Simulation summary

- MgSb2Se4 (R-3m): r²SCAN+rVV10 calculated band gap 0.58 eV
- B2NP (P-4m2), +2% equibiaxial strain in (001), other strain components zero: DFT (PBEsol) calculated band gap 0.33 eV
- SiGe (P3m1): hybrid DFT (HSE06) calculated band gap 1.08 eV; vs lab value: Si0.5Ge0.5 (alloy, amorphous): optical gap = 1.43 eV (film, hydrogenated a-Si,Ge:H, about 50 at.% Ge, magnetron sputtered, Tauc plot)
- CuPdO2 (Pmmm): r²SCAN+U calculated band gap 0.00 eV
- LaCa (R-3m): HSE03 calculated band gap 0.00 eV
- SrCa2LaAg4 (R-3m): DFT (r2SCAN) calculated band gap 0.00 eV
- monoclinic nickel diphosphide (C2/c), -1.5% equibiaxial strain in (010): hybrid DFT (HSE06) (remark: doubtful: the step to a band edge, which was taken from another method's bands, may not hold here) calculated band gap 0.89 eV; vs lab value: unstrained NiP2 (monoclinic, C2/c): band gap = 0.5 eV (polycrystal, thermal gap, extrapolated to 0 K, resistivity versus temperature)
- Mn2Pu3N6 (I4/mmm): hybrid DFT (HSE06) calculated band gap 0.00 eV
- VSn2S3Se3 (R3): rVV10 calculated band gap 0.00 eV
- YAu2Be2 (P4/nmm): DFT (PBEsol) calculated band gap 0.00 eV
- CoCu2Al2(110) slab (I4mm), t_film = 8.4 Å: DFT (PBEsol) calculated band gap 0.00 eV
- NaBaBS3 (C2/m): hybrid DFT (HSE06) calculated band gap 3.25 eV
- Ta4NbWC3 (P3m1): DFT-LDA calculated band gap 0.00 eV
- LiCa2Al (Fm-3m): DFT (r2SCAN) calculated band gap 0.00 eV
- Mg2Pa2O7 (Fd-3m): hybrid DFT (HSE06) calculated band gap 3.98 eV
- Ta2O3Cl3 (P4/mmm): hybrid DFT (HSE06) calculated band gap 1.77 eV